Simulation summary

When K4OI2 (space group I4/mmm, tetragonal) is calculated with r²SCAN+rVV10, the volume of the conventional unit cell (Z = 2) is 470.5 Å³.
When C14H24O2 (space group P21) is calculated with r²SCAN+rVV10, the volume of the conventional unit cell is 588.8 Å³ and the number of formula units Z is 2.